According to r2SCAN+U, CrMoF6 in R-3 has an rms displacement of Cr along c at 298 K of 0.069 angstrom, an rms vibrational amplitude of chromium in a direction perpendicular to c at 298 K of 0.073 angstrom, an rms displacement of Mo along c at 298 K of 0.068 angstrom, an rms vibrational amplitude of molybdenum in a direction perpendicular to c at 298 K of 0.073 angstrom, an rms displacement of F along c at 298 K of 0.108 angstrom and an rms vibrational amplitude of fluorine in a direction perpendicular to c at 298 K of 0.103 angstrom.
At the r²SCAN level, Ni5Ge3 in C2/c shows a root-mean-square displacement of nickel atoms along a at 298 K of 0.084 angstrom, an rms displacement of Ni along the b axis at 298 K of 0.088 angstrom, an rms displacement of Ni along c at 298 K of 0.092 angstrom, a root-mean-square displacement of germanium atoms along a at 298 K of 0.086 angstrom, an rms displacement of Ge along the b axis at 298 K of 0.079 angstrom and an rms displacement of Ge along c at 298 K of 0.082 angstrom.
According to r²SCAN, Cu2GeSeS2 in Imm2 has a root-mean-square displacement of selenium atoms along a at 298 K of 0.089 angstrom, an rms displacement of Se along the b axis at 298 K of 0.098 angstrom, an rms displacement of Se along c at 298 K of 0.086 angstrom, a root-mean-square displacement of sulfur atoms along a at 298 K of 0.098 angstrom, an rms displacement of S along the b axis at 298 K of 0.091 angstrom and an rms displacement of S along c at 298 K of 0.094 angstrom.
According to r2SCAN+rVV10, Sr$_{5}$N$_{2}$Se$_{2}$ in C2/m, monoclinic has a root-mean-square displacement of strontium atoms along a at 298 K of 0.104 angstrom, an rms displacement of Sr along the b axis at 298 K of 0.103 angstrom, an rms displacement of Sr along c at 298 K of 0.115 angstrom, a root-mean-square displacement of nitrogen atoms along a at 298 K of 0.113 angstrom, an rms displacement of N along the b axis at 298 K of 0.099 angstrom and an rms displacement of N along c at 298 K of 0.110 angstrom.
According to r²SCAN, BaGa$_{4}$Sb$_{2}$O$_{12}$ in I4/m, tetragonal has an rms displacement of O along c at 298 K of 0.066 angstrom and an rms vibrational amplitude of oxygen in a direction perpendicular to c at 298 K of 0.078 angstrom.
According to r²SCAN, Tb$_{2}$SiO$_{4}$Se in Pbcm, orthorhombic has a root-mean-square displacement of terbium atoms along a at 298 K of 0.070 angstrom, an rms displacement of Tb along the b axis at 298 K of 0.069 angstrom, an rms displacement of Tb along c at 298 K of 0.081 angstrom, a root-mean-square displacement of silicon atoms along a at 298 K of 0.057 angstrom, an rms displacement of Si along the b axis at 298 K of 0.062 angstrom and an rms displacement of Si along c at 298 K of 0.061 angstrom.
According to r2SCAN+rVV10, Ba3AlP3 in Cmce has a root-mean-square displacement of phosphorus atoms along a at 298 K of 0.107 angstrom, an rms displacement of P along the b axis at 298 K of 0.116 angstrom and an rms displacement of P along c at 298 K of 0.109 angstrom.
According to r²SCAN, Li$_{2}$MgBr$_{4}$ in Cmmm, orthorhombic has a root-mean-square displacement of bromine atoms along a at 298 K of 0.130 angstrom, an rms displacement of Br along the b axis at 298 K of 0.127 angstrom and an rms displacement of Br along c at 298 K of 0.125 angstrom.
At the r²SCAN level, Ba(NH3)(BH4)2 in Pnma shows a root-mean-square displacement of barium atoms along a at 298 K of 0.142 angstrom, an rms displacement of Ba along the b axis at 298 K of 0.128 angstrom, an rms displacement of Ba along c at 298 K of 0.138 angstrom, a root-mean-square displacement of boron atoms along a at 298 K of 0.163 angstrom, an rms displacement of B along the b axis at 298 K of 0.148 angstrom and an rms displacement of B along c at 298 K of 0.149 angstrom.
According to r2SCAN+U, Fr$_{2}$SrV$_{4}$O$_{12}$ in P4/mmm, tetragonal has an rms displacement of O along c at 298 K of 0.143 angstrom and an rms vibrational amplitude of oxygen in a direction perpendicular to c at 298 K of 0.135 angstrom.
According to r²SCAN, BaMg(CO$_{3}$)$_{2}$ in R-3c, rhombohedral has an rms displacement of Ba along c at 298 K of 0.118 angstrom, an rms vibrational amplitude of barium in a direction perpendicular to c at 298 K of 0.095 angstrom, an rms displacement of Mg along c at 298 K of 0.103 angstrom, an rms vibrational amplitude of magnesium in a direction perpendicular to c at 298 K of 0.083 angstrom, an rms displacement of C along c at 298 K of 0.102 angstrom and an rms vibrational amplitude of carbon in a direction perpendicular to c at 298 K of 0.089 angstrom.
According to r2SCAN+U, PbFeP$_{2}$O$_{7}$ in P2$_{1}$/c, monoclinic has a root-mean-square displacement of lead atoms along a at 298 K of 0.095 angstrom, an rms displacement of Pb along the b axis at 298 K of 0.100 angstrom, an rms displacement of Pb along c at 298 K of 0.118 angstrom, a root-mean-square displacement of iron atoms along a at 298 K of 0.089 angstrom, an rms displacement of Fe along the b axis at 298 K of 0.082 angstrom and an rms displacement of Fe along c at 298 K of 0.099 angstrom.
According to r²SCAN, NaNbSeS in P6$_{3}$mc, hexagonal has an rms displacement of Na along c at 298 K of 0.103 angstrom, an rms vibrational amplitude of sodium in a direction perpendicular to c at 298 K of 0.116 angstrom, an rms displacement of Nb along c at 298 K of 0.063 angstrom, an rms vibrational amplitude of niobium in a direction perpendicular to c at 298 K of 0.067 angstrom, an rms displacement of Se along c at 298 K of 0.070 angstrom and an rms vibrational amplitude of selenium in a direction perpendicular to c at 298 K of 0.076 angstrom.
At the r2SCAN+rVV10 level, 4H-PbI$_{2}$ shows an rms displacement of Pb along c at 298 K of 0.204 angstrom, an rms vibrational amplitude of lead in a direction perpendicular to c at 298 K of 0.158 angstrom, an rms displacement of I along c at 298 K of 0.168 angstrom and an rms vibrational amplitude of iodine in a direction perpendicular to c at 298 K of 0.178 angstrom.
At the r²SCAN level, NaGeNbO$_{5}$ in P2$_{1}$/c, monoclinic shows a root-mean-square displacement of sodium atoms along a at 298 K of 0.135 angstrom, an rms displacement of Na along the b axis at 298 K of 0.101 angstrom, an rms displacement of Na along c at 298 K of 0.185 angstrom, a root-mean-square displacement of germanium atoms along a at 298 K of 0.072 angstrom, an rms displacement of Ge along the b axis at 298 K of 0.066 angstrom and an rms displacement of Ge along c at 298 K of 0.077 angstrom.
At the r²SCAN level, Ag$_{6}$SiO$_{4}$(SeO$_{4}$) in I4$_{1}$/amd, tetragonal shows an rms displacement of O along c at 298 K of 0.122 angstrom and an rms vibrational amplitude of oxygen in a direction perpendicular to c at 298 K of 0.118 angstrom.